DFT results

Within r²SCAN, As3La2Rh4Zn (P-4m2) is found to have a reflectance (450 nm) of 49 %, a reflectance (550 nm) of 46 %, a reflectance (633 nm) of 50 % and a reflectance (650 nm) of 50 %. Within r²SCAN, Ag3F6Na (Amm2) is found to have a distance to the next valence band of its spin of 0.04 eV. PPbRbSe4 (P21/m) was studied in r2SCAN+rVV10, where its energy above hull equals 0.0 meV/atom, its cohesive energy equals 3.29 eV/atom, its density equals 5.10 g/cm³ and its formation energy with spin-orbit coupling equals -0.641 eV/atom. Within r²SCAN, CeOSi (R-3m) is found to have a shear modulus of 51 GPa and a Young's modulus of 126 GPa. Al(111) on top of CdO(100) was studied in r2SCAN+rVV10 (remark: this method failed a lab check: work of separation), where its work of separation equals 1.63 J/m². Within r2SCAN+rVV10, Al(100) on top of YMg(100) is found to have a work of separation of 2.32 J/m², a shortest distance across of 2.83 Å and a contact potential of 1.36 eV. Within r²SCAN, PdPtSn2Zn3 (P63/mmc) is found to have an absorption of a small sphere in water (400 to 700 nm) of 17 μm²/μm³ and an absorption of a small sphere in water (700 to 1350 nm) of 4.9 μm²/μm³. Co6Sc12Sn (Im-3) was studied in r²SCAN, where its net magnetic moment equals 0.02 μB/atom. KGaPH (P3m1) was studied in PET-MAD-S 1.6 (machine-learned potential) (remark: without LO-TO splitting), where its highest zone-center phonon frequency equals 1596 cm-1. Within r²SCAN, AlPt2Sc3 (Immm) ((001) in-plane biaxial strain of -3%, no out-of-plane cell relaxation) is found to have a density of states within about 0.2 eV of the Fermi level of 0.566 states/eV per atom, an energy relative to the unstrained cell of 28.39 meV/atom and a mean in-plane stress, positive in tension of -8.719 GPa. Pb2O3 (lead sesquioxide) (Cmcm) was studied in r2SCAN+rVV10, where its gap slope with pressure equals 0.6 meV/GPa, its computed gap slope with log volume equals -0.05 eV, its computed least direct gap slope with log volume equals -0.87 eV and its hydrostatic bulk modulus equals 81.6 GPa. Rh9Si2Sn3Y3 (P-62m) was studied in r2SCAN + spin-orbit coupling (remark: The undoped crystal's own electrons and holes change the coefficient by 10 μV/K or more up to 10²¹ per cm³ at 300 K, up to 10²¹ at 600 K and up to 10²¹ at 900 K, and the second set's often at heavier doping and lower temperature too. Those values, of which some even have their sign reversed, hang on the overlap, and on giving electrons and holes the same relaxation time. HSE06 gives these bands no gap), where its undoped conductivity over relaxation time (a, 300 K) equals 32 ×10¹⁸ per Ω m s, its undoped conductivity over relaxation time (a, 600 K) equals 37 ×10¹⁸ per Ω m s, its undoped conductivity over relaxation time (a, 900 K) equals 43 ×10¹⁸ per Ω m s, its undoped conductivity over relaxation time (c, 300 K) equals 270 ×10¹⁸ per Ω m s, its undoped conductivity over relaxation time (c, 600 K) equals 280 ×10¹⁸ per Ω m s and its undoped conductivity over relaxation time (c, 900 K) equals 290 ×10¹⁸ per Ω m s. Within r²SCAN, GaIrTa (P-62m) is found to have a states at the Fermi level of 0.35 per eV per atom. Within r²SCAN, kamchatkite ClCu3KO9S2 (Pnma) is found to have a distance to the next valence band of its spin of 0.00 eV. Migration of the Br interstitial in zinc-blende gallium antimonide (q = -1) was studied in r²SCAN (remark: In r2SCAN, at the highest saddle, a mostly filled level lies 0.26 eV above the host's conduction edge, so with that method's gap the defect may not hold this charge there), where its migration barrier (in all three dimensions) equals 0.86 eV. Within HSE06, interstitial Fe at the interface between SiO2 and Si(001), modelled as graded (1.69×10¹⁴/cm²) (remark: an idealized interface; this method failed its lab check) is found to have a segregation energy (from the interior of Si) of 0.23 eV and a potential step from the dopant (rise of SiO2's bands against Si's) of -0.10 eV. CaEuFeNbO6 (F-43m) was studied in r2SCAN+U, where its net magnetic moment equals 0.20 μB/atom. TiNiSi-type CoMnSi was studied in r2SCAN + spin-orbit coupling, where its spin magnetisation equals 1.28 T. The Fe_i defect in Ta28.57O71.43 glass (at.%) (arithmetic mean over sites) was studied in HSE06 (remark: this method failed its lab check; a learned potential made the glass; only 1 of 6 sites gave a value), where its effective correlation energy U (charge +1) equals 0.75 eV. Within r2SCAN+rVV10, Cl3Hf2K6ScTe6 (P-31m) (remark: the magnetic order is undecided) is found to have a largest atomic moment of 0.06 μB, a magnetisation of 0.01 T, a size of the spin polarisation at Fermi level of 8 % and a lead of parallel spins over the best other order of 1 meV per magnetic atom. Within r2SCAN+rVV10, CaCl8Sn3 (R-3m) is found to have an electron mass (in the ab plane) of 0.59 m_e and an electron mass (along c) of 5.1 m_e. a (100)-oriented Cu2Mg surface (Fd-3m) was studied in r²SCAN, where its work function equals 3.92 eV. Within HSE06 + spin-orbit coupling, holes in TlAsF6 (thallium hexafluoroarsenate) (R-3) is found to have a Seebeck coefficient at 300 K (doping 1e+18 per cm³) of 781 μV/K, a Seebeck coefficient at 300 K (doping 1e+19 per cm³) of 582 μV/K, a Seebeck coefficient at 300 K (doping 1e+20 per cm³) of 384 μV/K and a Seebeck coefficient at 300 K (doping 1e+21 per cm³) of 187 μV/K. Au4Ga3La2Sb (P-4m2) was studied in r²SCAN, where its absorption of a small sphere in water (400 to 700 nm) equals 18 μm²/μm³ and its absorption of a small sphere in water (700 to 1350 nm) equals 6.3 μm²/μm³. Within r²SCAN, CaP2Rh2 (I4/mmm) is found to have a unscreened plasma energy of free electrons of 3.08 eV, a least unscreened plasma energy over polarisations of 2.46 eV, a lowest plasmon of 17.16 eV, a plasmonic quality −ε1/ε2 at 633 nm of 0.03, a sunlight absorbed by an opaque piece of 48 % and a daylight through a 10 nm film of 32 %. Within Stillinger-Weber (force field), ordered Cd0.2Zn0.8Se0.8Te0.2 (Imm2) (remark: without LO-TO splitting) is found to have a highest zone-center phonon frequency of 328 cm-1. Cu2Sn2Sr (C2/m) (-1% [001] uniaxial strain) was studied in HSE06, where its lowest optical phonon at the zone centre (negative if imaginary) equals 88.55 cm⁻¹. The (001) surface plane of CoB (cobalt monoboride) (Pnma) (CoB termination above CoB) was studied in r²SCAN, where its outer atoms move out from slab middle (Co) equals -0.15 Å and its outer atoms move out from slab middle (B) equals -0.11 Å. Within r²SCAN, PrHo3S6 (P21/m) is found to have an elastic constant (C46) of -0.3 GPa. Within r²SCAN, Au3RuY4 (P4/mmm) is found to have a wavelength (dip in reflectance) of 440 nm and a reflectance (dip in reflectance) of 31 %. GaNiZn (Pmmm) was studied in r²SCAN, where its mean Bader basin volume (Ni) equals 13.0 Å³, its mean Bader basin volume (Zn) equals 15.2 Å³ and its mean Bader basin volume (Ga) equals 16.0 Å³. Within rVV10, Se4TeZr (C2/m) is found to have a mean electron effective mass of 0.11 m_e.